Computed values

Task: estimate the r2SCAN meta-GGA result for the (201) surface of Mn4Ga3Ge in P4/mmm.
Answer: vacuum work function 4.5 eV

Q: What does r2SCAN meta-GGA give for hexagonal holmium digallide(0001) in P6/mmm (terminated by 2 Ga, with Ho beneath)?
A: The vacuum work function is 4.3 eV.

Task: estimate the r2SCAN meta-GGA result for cubic CaPd$_{3}$O$_{4}$(110) in Pm-3n.
Answer: vacuum work function 4.3 eV

Task: estimate the HSE06 hybrid DFT result for a (11-20) thin film of LaScP$_{2}$ (slab thickness of about 12 Å, indexed in the ordered cell, La atoms nearest the surface replaced with Y).
Answer: vacuum work function 4.1 eV

Q: What does r2SCAN meta-GGA give for the (110) surface of Tb2Ni2In in Cmmm (ending in half a plane of In over Ni)?
A: The vacuum work function is 3.9 eV.

Task: estimate the r2SCAN meta-GGA result for cubic Laves phase GdRh$_{2}$(100) (terminated by a half-occupied layer of Rh, with Gd beneath).
Answer: vacuum work function 3.7 eV

Task: estimate the r2SCAN meta-GGA result for Heusler Ni$_{2}$VAl(110) (Ni$_{2}$VAl-terminated, with Ni$_{2}$VAl beneath).
Answer: vacuum work function 4.6 eV

Q: What does r2SCAN meta-GGA give for monoclinic Ba$_{8}$Au$_{5}$(11-1) in C2/m?
A: The vacuum work function is 2.4 eV.

Task: estimate the r2SCAN meta-GGA result for orthorhombic LaCu$_{4}$Si$_{2}$(130) in Cmmm.
Answer: vacuum work function 3.9 eV

Task: estimate the GGA-PBEsol result for the (10-11) surface of MoN in P63/mmc.
Answer: vacuum work function 4.6 eV
When MoN (phase not stated) is measured, the work function is 5.33 eV (capacitor top electrode material).

Q: What does r2SCAN meta-GGA give for tetragonal Au$_{2}$Sn(001) in I4/mmm (thickness t = 12.7 Å)?
A: The vacuum work function is 4.6 eV.

Task: estimate the r2SCAN meta-GGA result for the (110) surface of La2MgNi2 in P4/mbm (no spin).
Answer: vacuum work function 3.0 eV

Q: What does HSE06 hybrid DFT give for orthorhombic Sc$_{3}$PdO(110) in Cmcm (thickness t = 12.7 Å)?
A: The vacuum work function is 3.4 eV.

Q: What does r2SCAN meta-GGA give for rhombohedral AgMn$_{3}$Cr$_{8}$S$_{16}$(10-11) in R3m (terminated by 2 S (out of 3 S), with S and Ag beneath)?
A: The vacuum work function is 5.6 eV.

Task: estimate the r2SCAN meta-GGA result for hexagonal Hf$_{6}$NiSb$_{2}$(0001) in P-62m (Hf$_{3}$Sb$_{2}$-terminated, with Hf$_{3}$Ni beneath).
Answer: vacuum work function 4.0 eV

Task: estimate the r2SCAN meta-GGA result for the (001) surface of Au2InAl in P21/m.
Answer: vacuum work function 4.2 eV

Task: estimate the r2SCAN meta-GGA result for tetragonal CaIr$_{2}$Ge$_{2}$(001) in I4/mmm (terminated by a half-occupied layer of Ca, with Ge beneath).
Answer: vacuum work function 2.3 eV

Q: What does GGA-PBEsol give for orthorhombic Ca$_{3}$Ga$_{2}$Ge$_{2}$(010) in Immm (thickness t = 11.1 Å)?
A: The vacuum work function is 3.6 eV.

Task: estimate the r2SCAN meta-GGA result for orthorhombic CaNiGa$_{2}$(001) in Cmcm (Ga-terminated, with CaNi beneath).
Answer: vacuum work function 4.2 eV

Q: What does r2SCAN meta-GGA give for L12 ZrPt$_{3}$(100) (ZrPt-terminated, with 2 Pt beneath)?
A: The vacuum work function is 4.6 eV.

Q: What does r2SCAN meta-GGA give for the (211) surface of B2 ZrCo in Pm-3m?
A: The vacuum work function is 3.6 eV.

Q: What does r2SCAN meta-GGA give for triclinic GeSi$_{15}$(131) in P-1 (GeSi$_{15}$-terminated, with GeSi$_{15}$ beneath)?
A: The vacuum work function is 4.8 eV.

Task: estimate the r2SCAN meta-GGA result for trigonal barium digermanide(10-11) in P-3m1.
Answer: vacuum work function 3.0 eV

Q: What does r2SCAN meta-GGA give for the (100) surface of bcc Fe in Im-3m (ending in Fe over Fe)?
A: The vacuum work function is 3.7 eV.
Experimentally, the (100) surface of Fe (Im-3m) has a work function of 4.6 eV (single crystal, (100) face, recommended from several methods).

Task: estimate the GGA-PBEsol result for the (10-10) surface of Ga3Bi in P63/mmc (17.1 Å film).
Answer: vacuum work function 4.1 eV

Task: estimate the MGGAC result for hexagonal Hf$_{3}$RhCo$_{2}$Al$_{3}$(10-10) in P-62m (thickness t = 11.9 Å).
Answer: vacuum work function 4.2 eV

Task: estimate the r2SCAN meta-GGA result for orthorhombic Hf$_{2}$ZrPtAu$_{2}$Al$_{3}$(010) in Amm2 (terminated by a half-occupied layer of Al, with Au beneath).
Answer: vacuum work function 4.5 eV

Q: What does GGA-PBEsol give for the (101) surface of CaY4Rh5 in P4/mmm (10.0 Å film)?
A: The vacuum work function is 3.3 eV.

Task: estimate the r2SCAN meta-GGA result for cubic Co$_{2}$TaAl(100) in Fm-3m (TaAl-terminated, with 2 Co beneath).
Answer: vacuum work function 4.3 eV

Task: estimate the r2SCAN meta-GGA result for 1T-lithium titanium disulfide(10-10) in P-3m1 (S-terminated, with LiTi beneath).
Answer: vacuum work function 4.6 eV

Q: What does r2SCAN meta-GGA give for monoclinic Sr$_{8}$Ni$_{4}$O$_{15}$(100) in C2/m?
A: The vacuum work function is 3.4 eV.

Task: estimate the r2SCAN meta-GGA result for tetragonal Zr$_{2}$Ni$_{2}$GaBi(112) in I-42d (Zr-terminated, with Zr and 2 Ni beneath).
Answer: vacuum work function 3.2 eV